Calculated properties

La3AgSnS7 [P6_3], absolute temperature 600 K
functional: r²SCAN
cubic forces at classical thermal displacements percent of harmonic: 26
four phonon percent of heat carrying phonons scattering: 14
tunnelling percent of conductivity: 25

Cs3V2Cl9 [P6_3/mmc], absolute temperature 300 K
functional: r2SCAN+U+rVV10
cubic forces at classical thermal displacements percent of harmonic: 25
four phonon percent of heat carrying phonons scattering: 12
tunnelling percent of conductivity: 20

InP4N7 [Pmn2_1], absolute temperature 300 K
functional: r²SCAN
cubic forces at classical thermal displacements percent of harmonic: 11
four phonon percent of heat carrying phonons scattering: 9
tunnelling percent of conductivity: 5

strontium difluoride [P-62m], absolute temperature 300 K
functional: r²SCAN
cubic forces at classical thermal displacements percent of harmonic: 19
four phonon percent of heat carrying phonons scattering: 14
tunnelling percent of conductivity: 20

ZnCoCr4O8 [F-43m], at 300 K
functional: r2SCAN+U
cubic forces at classical thermal displacements percent of harmonic: 15
four phonon percent of heat carrying phonons scattering: 5
tunnelling percent of conductivity: 1

WMo [Fd-3m], at 600 K
functional: r²SCAN
cubic forces at classical thermal displacements percent of harmonic: 12
four phonon percent of heat carrying phonons scattering: 11
tunnelling percent of conductivity: 1

Ca2PbSi3O9 [P-1], at 300 K
functional: r²SCAN
cubic forces at classical thermal displacements percent of harmonic: 14
four phonon percent of heat carrying phonons scattering: 9
tunnelling percent of conductivity: 21

Ca4AsNSe [I4mm], at 300 K
functional: r²SCAN
cubic forces at classical thermal displacements percent of harmonic: 16
four phonon percent of heat carrying phonons scattering: 17
tunnelling percent of conductivity: 11

Li4Ca3Si2N6 [C2/m], absolute temperature 600 K
functional: r²SCAN
cubic forces at classical thermal displacements percent of harmonic: 22
four phonon percent of heat carrying phonons scattering: 16
tunnelling percent of conductivity: 31

A15 Nb3Si, absolute temperature 600 K
functional: r²SCAN
cubic forces at classical thermal displacements percent of harmonic: 22
four phonon percent of heat carrying phonons scattering: 12
tunnelling percent of conductivity: 4

AgAlCl5 [C2/c], absolute temperature 300 K
functional: r2SCAN+rVV10
cubic forces at classical thermal displacements percent of harmonic: 22
four phonon percent of heat carrying phonons scattering: 33
tunnelling percent of conductivity: 35

Mg3MoN3 [Cmcm], absolute temperature 600 K
functional: r²SCAN
cubic forces at classical thermal displacements percent of harmonic: 22
four phonon percent of heat carrying phonons scattering: 10
tunnelling percent of conductivity: 12

Ti5Ge3 [P63/mcm], at 300 K
functional: r²SCAN
cubic forces at classical thermal displacements percent of harmonic: 13
four phonon percent of heat carrying phonons scattering: 6
tunnelling percent of conductivity: 2

Y2FeAlO6 [P21/c], at 600 K
functional: r2SCAN+U
cubic forces at classical thermal displacements percent of harmonic: 18
four phonon percent of heat carrying phonons scattering: 9
tunnelling percent of conductivity: 20

Na3La9O3(BO3)8 [P-62m], absolute temperature 300 K
functional: r²SCAN
cubic forces at classical thermal displacements percent of harmonic: 13
four phonon percent of heat carrying phonons scattering: 6
tunnelling percent of conductivity: 25

Li8PuO6 [R-3], absolute temperature 300 K
functional: r²SCAN
cubic forces at classical thermal displacements percent of harmonic: 18
four phonon percent of heat carrying phonons scattering: 8
tunnelling percent of conductivity: 22

CuCoPdO4 [Imma], absolute temperature 600 K
functional: r2SCAN+U
cubic forces at classical thermal displacements percent of harmonic: 20
four phonon percent of heat carrying phonons scattering: 13
tunnelling percent of conductivity: 5

sodium yttrium orthosilicate [Pnma], absolute temperature 600 K
functional: r²SCAN
cubic forces at classical thermal displacements percent of harmonic: 21
four phonon percent of heat carrying phonons scattering: 12
tunnelling percent of conductivity: 18

AgGa3As2Se2 [P-4m2], absolute temperature 600 K
functional: r²SCAN
cubic forces at classical thermal displacements percent of harmonic: 26
four phonon percent of heat carrying phonons scattering: 35
tunnelling percent of conductivity: 17

ZnGaAlO4 [Imma], absolute temperature 600 K
functional: r²SCAN
cubic forces at classical thermal displacements percent of harmonic: 19
four phonon percent of heat carrying phonons scattering: 6
tunnelling percent of conductivity: 7

Cs4IrO4 [C2/m], absolute temperature 300 K
functional: r²SCAN
cubic forces at classical thermal displacements percent of harmonic: 24
four phonon percent of heat carrying phonons scattering: 14
tunnelling percent of conductivity: 15

MgFeAlO4 [P4122], at 600 K
functional: r2SCAN+U
cubic forces at classical thermal displacements percent of harmonic: 19
four phonon percent of heat carrying phonons scattering: 5
tunnelling percent of conductivity: 12

RbBa2BiO5 [Immm], absolute temperature 300 K
functional: r²SCAN
cubic forces at classical thermal displacements percent of harmonic: 16
four phonon percent of heat carrying phonons scattering: 23
tunnelling percent of conductivity: 14

NbSn2 [Fddd], absolute temperature 300 K
functional: r²SCAN
cubic forces at classical thermal displacements percent of harmonic: 15
four phonon percent of heat carrying phonons scattering: 12
tunnelling percent of conductivity: 11